First-principles data

Crystal; Symmetry; System; Theory; Result
La2Cu2SnSi; P-6m2; -; DFT-r2SCAN; "principal component of the electric field gradient at the silicon site -1.67 ×10²¹ V/m²; asymmetry parameter of the electric field gradient at Si 0.00"
α-Cu3V2O8; P-1; at 300 K; DFT-r2SCAN; "median speed of the phonons responsible for heat conduction along the easiest heat-flow direction 2.1 km s⁻¹; median lifetime of heat-carrying phonons along the direction of highest thermal conductivity 3.8 ps"
ZrNiAs2; P4/nmm; -; DFT-r2SCAN; "Ni NQCC (absolute value) 10.9 MHz; highest zero-field quadrupole resonance frequency of the Ni nuclei 5.45 MHz"
Ba5Ir2O10; No. 20; (010) surface plane, outermost layer Ba (out of Ba3Ir2), subsurface O, 4 O, Ba2Ir2 (out of Ba3Ir2) and 2 O; DFT-r2SCAN; Ba surface-atom displacement along the outward normal, referenced to the slab center -0.33 Å